r²SCAN+U run on Fe₃B₂O₆ (Pnnm, #58), 300 K finished: cutoff frequency for 50% of the phonon heat transport = 76 cm-1, cutoff frequency for 90% of the phonon heat transport = 214 cm-1
r²SCAN+rVV10 with HSE06 band edges run on Cd₄TeSe₂S (I-42m, #121), indium substituting for cadmium (InCd), under the most favorable growth conditions for the defect finished: defect formation energy of the +1 charge state for EF at the valence band edge = -1.12 eV, defect formation energy of the 0 charge state for EF at the valence band edge = 0.42 eV
r2SCAN meta-GGA run on AuPt₂LaSi (P4/nmm, #129) finished: optical dielectric constant (real part, 633 nm) = -1.2, ε2 at 633 nm = 9.1
r2SCAN meta-GGA run on Ti₆Bi₇CaO₂₄ (P1, #1) finished: minimum Ti–O interatomic distance = 1.73 Å, minimum Bi–O interatomic distance = 2.19 Å, minimum Ca–O interatomic distance = 2.35 Å
r2SCAN meta-GGA run on Al₉Fe₂Mg (P6/mmm, #191) finished: N_3d(EF) of Fe in states/(eV·Fe atom) = 0.63, N_3p(EF) of Al in states/(eV·Al atom) = 0.15
r²SCAN+rVV10 run on RuN₄H₁₄S₂O₆ (P2₁/c, #14) finished: average Bader charge of Ru = 0.95 e, average Bader charge of O = -1.35 e, average Bader charge of N = -1.13 e, average Bader charge of H = 0.46 e, average Bader charge of S = 2.60 e
r²SCAN+rVV10 with HSE06 band edges run on NbCu₂KSe₄ (Ama2, #40), tungsten substituting for niobium (WNb) finished: zero-phonon line for hole capture in charge state 0 = 1.36 eV, relaxation energy E_rel (hole capture, initial charge 0) = 0.18 eV, average phonon energy for hole capture in charge state 0 = 27 meV, lower bound on the Huang–Rhys factor S for hole capture in charge state 0 = 6.8, classical hole capture barrier from the configuration coordinate diagram (initial charge 0) = 1.89 eV, peak photon energy emitted if hole capture by the 0 charge state is radiative = 1.18 eV
r²SCAN+rVV10 run on Pu₂ScCs₃Se₆ (C2/m, #12) finished: on-site magnetic moment m_Pu = 4.82 Bohr magnetons
PET-OMat-S (machine-learned potential) run on Pd₆Ca₂Si (R-3m, #166), (0001) surface plane, slab thickness = 15.1 Å (remark: doubtful) finished: specific surface energy = 1.02 J/m²
r2SCAN meta-GGA run on Zn₄Au₉ (I4/m, #87) finished: average interband contribution to Im(ε) in the 800–2500 nm range = 27
r2SCAN meta-GGA run on Sc₅S₆ (C2/m, #12) finished: wavelength of the reflectance dip = 560 nm, reflectivity at the dip wavelength = 6 %
r2SCAN meta-GGA run on La3Al4Ge4 (C2/m) finished: average Bader charge of La = 1.36 e, average Bader charge of Al = 0.79 e, average Bader charge of Ge = -1.80 e
GW (G₀W₀@r²SCAN) run on Ga₇InP₈ (I-4m2, #119), arsenic substituting for phosphorus (AsP) (next to 4 Ga), 1 of 16 replaced finished: computed maximum gap around the Fermi energy = 2.152 eV, computed energy of the lowest unoccupied state relative to the highest occupied state = 2.152 eV
r²SCAN+SOC run on PtZrSi (Pnma, #62), +1% axial strain in the [001] direction finished: E_strain = 1.479 meV/atom, uniaxial stress σ (positive in tension) = 2.844 GPa
MS-B86bl run on TaAs₂ (C2/m, #12), (001)-plane biaxial strain: -1% finished: volume per atom = 17.6 A^3/atom
r2SCAN meta-GGA run on LaScB₂O₆ (R-3, #148) finished: number of 2p electrons per boron atom in filled states = 1.0, occupied B 2p band centre relative to the VBM = -4.09 eV, number of 2p electrons per oxygen atom in filled states = 4.9, occupied O 2p band centre relative to the VBM = -2.41 eV
r2SCAN meta-GGA run on Ba2PbAmO6 (P-1) finished: depth of the opposite-spin VBM below the overall VBM = 1.53 eV, energy of the other spin channel's band edge above the conduction band minimum = 1.15 eV
r²SCAN+rVV10 run on AlSbO₃ (R-3, #148), 300 K finished: cutoff frequency for 50% of the phonon heat transport = 52 cm-1, cutoff frequency for 90% of the phonon heat transport = 190 cm-1
r2SCAN meta-GGA run on NbTa₂Na₃N₆ (C2/m, #12) finished: effective hole mass parallel to a = 0.29 m0, b-axis hole mass mh,b = 0.29 m0, effective mass of holes along c* = 16 m0
r2SCAN meta-GGA run on Ag8In2Ga (C2/m) finished: Ga quadrupolar coupling constant CQ (absolute value) = 3.09 MHz, frequency of the uppermost Ga NQR line = 1.56 MHz
DFT (PBEsol) run on AuTlRb₂H₆ (Fm-3m, #225) finished: frequency of the lowest Γ-point optical mode (negative values denote imaginary frequencies) = 77.28 cm-1
r2SCAN meta-GGA run on Al₃Ir₂Mg (Cmmm, #65) finished: worst-axis ρ0λ = 14.6 ×10⁻¹⁶ Ω m²
r2SCAN meta-GGA run on ZnCo₂Ca (R3m, #160) finished: Zn quadrupolar coupling constant CQ (absolute value) = 21.4 MHz, frequency of the uppermost Zn NQR line = 6.43 MHz
r²SCAN+rVV10 run on NbC(001) covered by Pb(001) finished: interfacial cleavage energy = 0.94 J/m², min(W_sep, 2γ_metal) = 0.93 J/m², contact angle θ = 0 degrees, interlayer distance at the interface = 2.77 Å